Simulation summary

According to r2SCAN+SOC, Sc2Te3 (space group P21/m) has a depth of the split-off band below the valence-band maximum of 0.88 eV, a VB spin splitting of 0.00 meV, a k-linear spin-splitting coefficient of the valence band of 0.00 eV Å, an energy separation of the spin-split conduction bands of 0.00 meV and a SOC-induced spin-splitting parameter α (conduction band) of 0.00 eV Å. According to r2SCAN+rVV10, Rb5 Se3 (space group I4/m) has an energy above the ground-state hull of 0.0 meV atom⁻¹, a cohesion energy of 2.77 eV atom⁻¹ and a density of 3.93 g/cm³. At the r2SCAN+rVV10 level, BiSiSe3 (space group R-3) shows an elastic stiffness C15 of 4.9 GPa. At the rVV10 level, As2 Se5 Sn1 (space group P1) shows an orientationally averaged effective hole mass (harmonic average) of 0.944 m_e, a G_VRH of 7.15 GPa, a Young's modulus (Voigt–Reuss–Hill average) of 18.45 GPa and a νH of 0.291.